First-principles data

r2SCAN+rVV10 gives the LaPb3 (110)/LaYO3 (100) interface a shortest nearest-neighbour distance across the interface of 2.24 Å and an interfacial dipole of 0.78 eV.

DFT-r2SCAN predicts that LaNi3Cu2 in Cmmm has an electron-phonon coupling constant λ of 0.230 and an electron mean free path at 300 K of 8.402 nm.

r2SCAN with HSE06 band edges predicts that F at the O position (FO) in perovskite yttrium scandate (site 4c at 0.44 0.25 0.63, in the growth that favours it most) (remark: further charges may be stable) has a defect formation energy E^f for a mid-gap Fermi level of -1.01 eV.

DFT-HSE06 gives beta-strontium orthosilicate in P21/c a calculated direct gap Eg^dir of 6.37 eV.

DFT-r2SCAN gives Sc4AuC2S in P-6m2 an imaginary part of the interband dielectric function at 0.5 eV of 10, an imaginary part of the interband dielectric function at 0.75 eV of 13, an imaginary part of the interband dielectric function at 1 eV of 8.6, an imaginary part of the interband dielectric function at 1.25 eV of 5.5, an imaginary part of the interband dielectric function at 1.5 eV of 4.2 and an imaginary part of the interband dielectric function at 2 eV of 16.

DFT-r2SCAN predicts that LaCoS3 in Pnma has a bulk modulus B of 98 GPa.

r2SCAN with HSE06 band edges predicts that F at the O position (FO) in YZnPO in R-3m (in the growth that favours it most) has a formation energy at the VBM for charge state +1 of -0.34 eV.

DFT-r2SCAN predicts that Mg2Rh in I4/mmm has a dν/dP of the highest-wavenumber mode of 7.7 cm-1/GPa, a −d ln ω_max/d ln V of 1.45, a lowest Grüneisen parameter among modes from 50 cm-1 upward of 0.35 and a K of 63 GPa.

DFT-r2SCAN predicts that lithium tetramolybdate in P-1 has a distance to the convex hull of 9 meV/atom, a cohesive energy (E_coh) of 5.45 eV atom⁻¹ and a crystal density of 4.00 g/cm³.

DFT-r2SCAN predicts that Ga5As3S3 in Pmm2 has an energy offset between the first and second valence bands of 0.23 eV.

r2SCAN shifted to the HSE06 gap predicts that silver hexafluoroantimonate in P42/mcm has a static refractive index n(0) of 1.53, a high-frequency relative permittivity of 2.34, a refractive index at a wavelength of 589 nm of 1.55, an optical anisotropy Δn in the long-wavelength limit of 0.011, a Δn at 589 nm of 0.012 and a Vd of 44.

r2SCAN+rVV10 with HSE06 band edges predicts that the Ag2BaSnSe4 (010)/cubic CdS (111)A heterointerface has a VBO (film relative to the substrate) of 1.64 eV and a CBO (film relative to the substrate) of 0.41 eV.

DFT-r2SCAN predicts that ZrFeSb in P63mc has a logarithmic derivative of the magnetic moment with respect to volume of 1.34 and an inverse volume compressibility of 107 GPa.

r2SCAN+rVV10 shifted to the HSE06 gap gives PbYbBr4 in P2/m a static refractive index n(0) of 2.00, a high-frequency relative permittivity of 4.00, a refractive index at a wavelength of 589 nm of 2.12, an optical anisotropy Δn in the long-wavelength limit of 0.150, a Δn at 589 nm of 0.239 and a direct-transition absorption onset at α = 1 × 10⁴ cm⁻¹ of 2.38 eV.

DFT-HSE06 gives ZrPtS3Te in P3m1 a calculated largest gap near EF of 0.538 eV and a calculated E_gap (HOMO-LUMO) of 0.538 eV.

DD-RSH-CAM predicts that LuScSe2BrCl in Pmm2 (on the lattice of LuScS2BrCl) has a calculated band gap of 3.0 eV.